With r2SCAN+U, we obtain for V<sub>2</sub>Y<sub>5</sub>O<sub>12</sub> (C2/m) a volume of the conventional unit cell (Z = 2) of 481.8 Å³.
Calculations on Ga<sub>3</sub>InMgBa (P3m1) with MACE-MPA-0 (machine-learned potential) yield a volume of the conventional unit cell (6 atoms) of 151.2 Å³.
Calculations on ZnCu<sub>2</sub>SiSe<sub>2</sub>S<sub>2</sub> (C2) with r²SCAN yield a volume of the conventional unit cell of 310.4 Å³ and a number of formula units Z of 2.
With PBEsol, we obtain for VMn<sub>2</sub>CrTa<sub>2</sub> (C2/m) a volume of the conventional unit cell (12 atoms) of 160.5 Å³.
With PET-OMAD-S+D3(BJ) (machine-learned potential), we obtain for NbTaO<sub>5</sub> (I4mm) a volume of the conventional unit cell of 261.5 Å³, a number of formula units Z of 2 and a volume per atom of 18.68 Å³.
With HSE06, we obtain for AgAu (Pmmn) a volume of the conventional unit cell of 70.41 Å³, a number of formula units Z of 2 and a volume per atom of 17.60 Å³.
With r²SCAN, we obtain for Ni<sub>3</sub>Sc<sub>2</sub>B<sub>6</sub> (Cmmm) a volume of the conventional unit cell (22 atoms) of 210.8 Å³ and a volume per atom of 9.580 Å³.
Calculations on KNaCu2Se2 (P-3m1) with r2SCAN+D3(BJ) yield a volume of the conventional unit cell (6 atoms) of 127.1 Å³ and a volume per atom of 21.19 Å³.
Calculations on TaW (Fd-3m) with MS-B86bl yield a volume of the conventional unit cell (Z = 8) of 265.2 Å³ and a volume per atom of 16.58 Å³.
With r2SCAN+U, we obtain for VCrLa<sub>2</sub>O<sub>6</sub> (P2<sub>1</sub>/c) a volume of the conventional unit cell of 239.6 Å³ and a number of atoms in the cell of 20.
With PET-OMat-S (machine-learned potential), we obtain for NiPt<sub>3</sub>Ge<sub>2</sub>Si<sub>2</sub> (Pm) a volume of the conventional unit cell of 122.3 Å³, a number of atoms in the cell of 8 and a volume per atom of 15.29 Å³.
Calculations on SnKAs (P6<sub>3</sub>mc) with r²SCAN yield a volume of the conventional unit cell (6 atoms) of 190.1 Å³ and a volume per atom of 31.69 Å³.
Calculations on MgFe6As4 (P-6m2) with PBEsol yield a volume of the conventional unit cell of 140.3 Å³ and a number of formula units Z of 1.
Calculations on MoTiN (Imma) with PBEsol yield a volume of the conventional unit cell (Z = 4) of 141.3 Å³.
Calculations on Rb2MoOF5 (I4mm) with r2SCAN+U yield a volume of the conventional unit cell of 329.0 Å³ and a number of formula units Z of 2.
With r2SCAN+rVV10, we obtain for Ca<sub>5</sub>Sb<sub>3</sub>O (I4/mcm) a volume of the conventional unit cell (Z = 4) of 964.1 Å³.